First-principles data

Crystal & Symmetry & Method & Remark & Result \\
\hline
ordered Al0.5Ga0.5 & R-3m & hybrid DFT (HSE06) & - & unit-cell volume (hexagonal axes) 102.6 Å³; number of atoms in the cell 6 \\
Pt3SSe3Te2 & P3m1 & HSE06+D3(BJ) & doubtful: it relaxed to a cell whose proportions differ from the given one's by over 8% & conventional cell volume (Z = 1) 179.1 Å³; volume per atom 19.90 Å³ \\
CsNaLiP & R3m & B3PW91 & - & cell volume V (hexagonal axes, Z = 3) 373.6 Å³; volume per atom 31.13 Å³ \\
RbTa7Mo2N10 & Amm2 & r²SCAN+rVV10 & - & cell volume (Z = 8) 2046 Å³ \\
Ba2LaFe3O8 & P4/mmm & r²SCAN+U & - & conventional cell volume (Z = 1) 189.4 Å³; volume per atom 13.53 Å³ \\
BiSbV2O8 & P2 & BEEF-vdW & - & unit cell volume 212.5 Å³; number of atoms in the cell 12; volume per atom 17.71 Å³ \\
ScAg2Cd & Fm-3m & DFT (r2SCAN) & - & unit cell volume 302.4 Å³; number of atoms in the cell 16 \\
tetragonal PdS & - & PET-OMat-S (machine-learned potential) & - & unit cell volume (Z = 8) 282.8 Å³ \\
BiIn2GaO6 & R3 & DFT (PBEsol) & - & cell volume V (hexagonal axes) 377.8 Å³; number of atoms in the cell 30; volume per atom 12.59 Å³ \\
ZrSn3S8 & R-3m & PET-OMat-S (machine-learned potential) & - & cell volume (hexagonal axes, Z = 3) 876.5 Å³; volume per atom 24.35 Å³ \\
Li2SrCaCuPN4 & P21 & hybrid DFT (HSE06) & - & unit cell volume 247.4 Å³; number of atoms in the cell 20 \\
Li2NbAsO6 & R-3 & hybrid DFT (HSE06) & - & cell volume (hexagonal axes, Z = 3) 283.9 Å³ \\
Pd5AgSe & P4/mmm & r²SCAN+rVV10 & - & unit-cell volume 111.7 Å³; number of atoms in the cell 7 \\
LaRh & Cmcm & HSEsol & - & volume of the conventional unit cell (8 atoms) 181.6 Å³ \\
matlockite-type BaFCl & - & DFT (PBE) & - & unit cell volume 145.8 Å³; number of formula units Z 2 \\
Na2ZrTeO6 & P2_1/c & DFT (r2SCAN) & - & volume of the unit cell (Z = 2) 238.0 Å³ \\
HfZrGe2 & R-3m & BEEF-vdW & - & unit cell volume (hexagonal axes, 12 atoms) 244.6 Å³ \\
CsCuMoTe4 & I-4 & r²SCAN+rVV10 & - & cell volume 471.2 Å³; number of atoms in the cell 14 \\
Cu2PtNiAl4 & P4/mmm & DFT (PBEsol) & - & cell volume 103.3 Å³; number of atoms in the cell 8 \\
CaIr2Ge2 & I4/mmm & DFT (LDA) & - & unit cell volume (10 atoms) 173.8 Å³ \\
Mn2CoIn & F-43m & DFT (PBEsol) & doubtful & volume of the conventional unit cell 212.0 Å³; number of formula units Z 4 \\
TiSnS4 & Imma & DFT (PBE) & - & unit cell volume 540.5 Å³; number of atoms in the cell 24; volume per atom 22.52 Å³ \\
Ag3Br2Cl2 & P-1 & DFT (r2SCAN) & - & volume of the conventional unit cell 171.9 Å³; number of formula units Z 1 \\
Pd6PtCu & P4/mmm & DFT (r2SCAN) & - & cell volume (Z = 1) 116.8 Å³ \\